MACE-MPA-0 (machine-learned potential) run on rhombohedral HgAsP (R3m, rhombohedral) finished: bulk modulus B0 = 21 GPa
r²SCAN run on trigonal ScZr₃C₂Te₂ (P3m1, trigonal) finished: mean net atomic charge of Sc from Bader analysis = 1.63 e, mean net atomic charge of Zr from Bader analysis = 1.71 e, mean net atomic charge of C from Bader analysis = -2.22 e, mean net atomic charge of Te from Bader analysis = -1.16 e
r²SCAN+D3(BJ) run on monoclinic Y₂HfO₅ (C2/c, monoclinic), niobium-on-hafnium substitution, substituted fraction x = 1/4 finished: energy of substitution = 3.34 eV
r²SCAN+D3(BJ) run on monoclinic Zr₃S₃SeTe₂ (Cm, monoclinic), (001) biaxial strain, ε = +3% finished: lowest zone-centre optic mode frequency (negative when imaginary) = 41.71 1/cm
r²SCAN run on tetragonal MoMnPt₆ (P4/mmm, tetragonal) finished: EFG tensor eigenvalue Vzz for Mn = 1.07 ×10²¹ V/m², EFG asymmetry (Mn) = 0.00, modulus of the manganese nuclear quadrupole coupling e²Qq/h = 8.55 MHz, highest NQR transition frequency for Mn = 2.56 MHz
r²SCAN with HSE06 band edges run on monoclinic SrLaMgTaO₆ (Pc, monoclinic), oxygen-site vacancy, at (0.0, 0.48, 0.79), Wyckoff 2a finished: zero-phonon line for hole capture in charge state +1 = 3.54 eV, relaxation energy for hole capture in charge state +1 = 1.03 eV, ⟨ħω⟩ (h⁺ capture, initial q = +1) = 52 meV, lower bound on the HR factor for hole capture at charge +1 = 19.7, photoluminescence peak energy for radiative recombination of a valence-band hole with the defect in charge state +1 = 2.51 eV
r²SCAN run on tetragonal Ta₂B (I4/mcm, tetragonal) finished: absorption cross section per unit volume of a small sphere in water from 400 to 700 nm = 11 μm²/μm³, absorption cross section per unit volume of a small sphere in water from 700 to 1350 nm = 4.5 μm²/μm³
r²SCAN+rVV10 run on (010) orthorhombic Ba₅P₄ surface (Pnma, orthorhombic), P termination above 2 Ba finished: occupied surface-state energy relative to the VBM = 0.20 eV, direction-averaged surface stress (tensile positive) = 0.2 N/m
r²SCAN+rVV10 run on FrYZnPo3 (Cmcm) finished: atomic volume = 38.6 Å³/atom
r²SCAN run on triclinic Bi₂S₆O₂₁ (P-1, triclinic), electron trapped by its own lattice distortion finished: hopping barrier = 1.50 eV
HSE06 with spin-orbit coupling run on rhombohedral Tl₂Pb₂Te₃ (R-3m, rhombohedral) finished: Eg (HSE06+SOC) = 0.14 eV, E_inv (HSE06, negative for inverted bands) = 0.14 eV, topological gap (HSE06) = 0.00 eV
r²SCAN+rVV10 run on P63mc BeO(10-10) on Fm-3m Rh(100) (remark: this method missed its lab check) finished: bulk static dielectric constant of the film material along the film normal = 6.71, bulk-crystal electronic permittivity of the film material in the film's out-of-plane direction = 2.95